Simulation summary

CsCl-type TiAu; AM05 (remark: doubtful); net magnetic moment 0.00 μB per formula unit
rhombohedral NiCu [No. 166]; r²SCAN (remark: other calculations of this phase find no net moment); total spin moment 0.62 μB per formula unit